Simulation summary

Crystal  Space group  Case  Functional  Remark  Result
Cu2Sc2Zn  #127  -  r2SCAN meta-GGA  -  density of states within about 0.4 eV of the Fermi level 0.776 states/eV per atom
Ba3CdMg3Pd3Zn2  #8  -  HSE06 hybrid DFT  -  density of states within about 0.4 eV of the Fermi level 0.473 states/eV per atom; energy of mixing from BaMgPdZn and BaMgPdCd in the R3m structure 1.436 meV/atom
SnPt2S2Se4  C2/m  neutral Pt-on-S antisite, 27-atom cell  rVV10  doubtful: the average over energy may be far from the value at the Fermi level itself, and can even change the other way  density of states within about 0.4 eV of the Fermi level 0.155 states/eV per atom
AgGaPt2  #123  point defect Ge_Ga, on 1 of 8 sublattice sites  SOGGA  -  density of states within about 0.4 eV of the Fermi level 0.263 states/eV per atom
LiPtSr2  #8  -  r2SCAN meta-GGA  -  density of states within about 0.4 eV of the Fermi level 0.566 states/eV per atom
MgYZn  #157  point defect Al_Mg, on 1 of 9 sublattice sites  DFT-LDA  -  density of states within about 0.4 eV of the Fermi level 0.717 states/eV per atom
HfIrRuY  #139  -  r²SCAN+SOC  -  density of states within about 0.4 eV of the Fermi level 0.350 states/eV per atom
Mo2Al2B7C  P1  middle pair  HISS  -  density of states within about 0.4 eV of the Fermi level 0.174 states/eV per atom
Nb15In  Pm-3m  neutral N interstitial, 32-atom cell  r2SCAN meta-GGA  -  density of states within about 0.4 eV of the Fermi level 0.983 states/eV per atom
BiSc4SeTe2  #10  point defect S_Se, on 1 of 4 sublattice sites  GGA-PBEsol  -  density of states within about 0.4 eV of the Fermi level 0.529 states/eV per atom
CoIrLaO6  #149  point defect Vac_O⁰, 27-atom host supercell  HSE06 hybrid DFT  -  density of states within about 0.4 eV of the Fermi level 0.040 states/eV per atom; spin polarisation near the Fermi level -84.58 %; net spin moment of the cell 7 μB; largest spin moment on one atom 1.329 μB
CoNi9Pt2  #123  -  TM  -  density of states within about 0.4 eV of the Fermi level 1.285 states/eV per atom; spin polarisation near the Fermi level -63.90 %; largest spin moment on one atom 1.890 μB